DFT results

Formula & Symmetry & System & Theory & Remark & Energy of cleavage [J/m²] \\
\hline
TaPtS2Se2 & Cm & sheet, 3 layers & r2SCAN+D3(BJ) & - & 0.5 \\
monoclinic CoTeI & C2/m, no. 12 & two-dimensional structure, 3 ML & DFT (LDA) & - & 0.2 \\
orthorhombic InPbClI2 & Cmcm, no. 63 & two-dimensional structure, 3 ML & rVV10 & - & 0.5 \\
rhombohedral HfSn2S3Se3 & R3, no. 146 & two-dimensional structure, 3 ML & rVV10 & - & 0.4 \\
Ge8S3Se3Te2 & Cm & sheet, 2 layers & r2SCAN+rVV10 & doubtful & 0.4 \\
stibnite Sb2S3 & Pnma, no. 62 & two-dimensional structure, 2 ML & rev-vdW-DF2 & - & 0.5 \\
monoclinic Bi2In2Sb2Te9 & C2/m, no. 12 & two-dimensional structure, 2 ML & r2SCAN+D3(BJ) & - & 0.3 \\
monoclinic Hf2Pt3S7Se3 & Cm, no. 8 & two-dimensional structure, 2 ML & rVV10 & - & 0.4 \\